Calculated properties

Compound  Space group  Method  Remark  Result
La2FeSn4  Amm2, orthorhombic  DFT-r2SCAN  -  volume dependence of the magnetic moment, ∂ln m/∂ln V 0.61; hydrostatic bulk modulus 58.9 GPa
KTbGeS4  P2_1, monoclinic  GW (G0W0 from r²SCAN)  4f levels left out  calculated minimum vertical gap between the valence and conduction bands 4.30 eV; Z factor at the valence band edge 0.78; quasiparticle renormalization factor Z at the CBM 0.80
ordered SrSe0.5S0.5  P4/mmm, tetragonal  r²SCAN+rVV10  -  elastic modulus c11 92.1 GPa; elastic modulus c12 42.0 GPa; elastic modulus c13 16.4 GPa; elastic modulus c33 118 GPa; elastic modulus c44 24.9 GPa; elastic modulus c66 50.7 GPa
TlCr5Se8  C2/m, monoclinic  vdW-DF-cx  -  total magnetic moment per atom 0.21 μ_B/atom